Calculated properties

Task: estimate the r2SCAN result for Ba$_5$I$_2$O$_{12}$ (No. 62).
Answer: unit cell volume (76 atoms) 1245 Å³

Q: What does r2SCAN give for cotunnite (PbCl2) (Pnma)?
A: The unit cell volume is 320.5 Å³ and the number of atoms in the cell is 12.

Task: estimate the MACE-MPA-0 (machine-learned potential) result for TaRh (Pmma).
Answer: unit cell volume (Z = 2) 63.89 Å³ and volume per atom 15.97 Å³

Q: What does vdW-DF give for Ni$_4$CuIn$_5$ (No. 83)?
A: The unit cell volume is 166.9 Å³ and the number of formula units Z is 1.

Q: What does HSE06+D3(BJ) give for In$_4$SeS$_3$ (No. 6)?
A: The unit cell volume is 209.4 Å³, the number of formula units Z is 1 and the volume per atom is 26.18 Å³.

Q: What does MACE-MPA-0 (machine-learned potential) give for Ba3BeN2O (P4/mmm)?
A: The unit cell volume is 146.4 Å³ and the number of atoms in the cell is 7.

Q: What does PET-MAD-S 1.6 (machine-learned potential) give for HfNbN$_2$ (No. 25)?
A: The unit cell volume (4 atoms) is 45.31 Å³.

Task: estimate the r2SCAN result for RbPaF6 (Fm-3m).
Answer: unit cell volume 948.5 Å³ and number of atoms in the cell 32

Task: estimate the PBEsol result for ordered GaAs$_{0.75}$P$_{0.25}$ (No. 215).
Answer: unit cell volume (8 atoms) 179.1 Å³

Q: What does r2SCAN give for SrRhPtSn$_2$ (No. 129)?
A: The unit cell volume is 225.8 Å³ and the number of atoms in the cell is 10.

Task: estimate the PBEsol result for BaCdSbBr (No. 12).
Answer: unit cell volume (16 atoms) 535.7 Å³ and volume per atom 33.48 Å³

Task: estimate the r2SCAN result for InB$_2$P$_2$Sb (No. 156).
Answer: unit cell volume 109.8 Å³, number of formula units Z 1 and volume per atom 18.30 Å³